layered perovskite NaLaTiO4 (100) surface, 9.4 Å film
functional: HSE06 hybrid DFT
calculated smallest direct gap: 4.303 eV

UZr3N4 (P2/c)
functional: r2SCAN meta-GGA
average U Bader charge: 1.81 e
average Zr Bader charge: 1.94 e
average N Bader charge: -1.91 e

EuAgTeF (P4/nmm)
functional: LDA+U
maximum local spin moment: 6.756 μB

Sc15Mo8ReO48 (Fmm2)
functional: r2SCAN meta-GGA
shear modulus of elasticity: 90 GPa
modulus of elasticity: 235 GPa

YTi2N3 (I4/mmm)
functional: HSE06 hybrid DFT
minimum optical phonon frequency ω_min at the Γ point (imaginary modes negative): 173.8 1/cm

BaMgAgGa (R3m), +2.4% uniaxial strain along [0001]
functional: r2SCAN meta-GGA
lattice parameter a: 4.716 Å
lattice parameter c: 18.00 Å
D_calc: 4.874 g/cc
average nearest-neighbour interatomic distance: 2.912 Å
shortest center-to-vertex distance in the Ag coordination polyhedron: 2.748 Å
longest center-to-vertex distance in the Ag coordination polyhedron: 2.876 Å

Ba3CoO5 (I4/mcm)
functional: r2SCAN+U shifted to the HSE06 gap
ordinary refractive index at 589 nm: 2.24
c-axis refractive index at 589 nm: 2.35

c-In2O3, Mo substitutional on In next to a Ga substitutional on In
functional: HSE06 hybrid DFT
binding energy of the complex for (Ga_In–Mo_In)^{3+} formed from Ga_In^{0} + Mo_In^{3+} (energy cost of separating the pair): 0.21 eV
binding energy of the complex for (Ga_In–Mo_In)^{2+} formed from Ga_In^{0} + Mo_In^{2+} (energy cost of separating the pair): 0.15 eV
binding energy of the complex for (Ga_In–Mo_In)^{1+} formed from Ga_In^{0} + Mo_In^{1+} (energy cost of separating the pair): 0.01 eV